DFT results

Within r2SCAN+SOC, a neutral tantalum antisite on the molybdenum site (14-fold site) in ZrTa$_{5}$Mo$_{6}$ (C2/m, #12) (24-atom cell) is found to have an electronic DOS in a window of about ±0.4 eV centered on the Fermi energy of 0.903 states/eV per atom.
Within r²SCAN, CaY$_{2}$Cu$_{2}$Au (I4mm, #107) (on the lattice of CaY2Pt2Au) is found to have an electronic DOS in a window of about ±0.4 eV centered on the Fermi energy of 0.598 states/eV per atom.